Ti₁₅LaO₂₄ (R3̄), gap: own, wavelength: 589, thickness: 500 / r²SCAN+U with independent particles and r²SCAN+U's gap / spread of the onset of absorption between polarisations: 0.07 eV / absorption coefficient at 589 nm: 14.80 per μm / limiting solar efficiency of a film 500 nm thick: 27.8 % / electronic permittivity by independent particles: 6.14
alpha-iron(III) oxide (R3̄c) / r²SCAN+U with independent particles and r²SCAN+U's gap / spread of the onset of absorption between polarisations: 0.01 eV / electronic permittivity by independent particles: 6.39 / absorption coefficient at 589 nm: 0.00 per μm / limiting solar efficiency of a film 30 nm thick: 7.7 %; vs expt.: electronic permittivity = 6.7 (α, along c, 298 K, infrared-active phonon modes)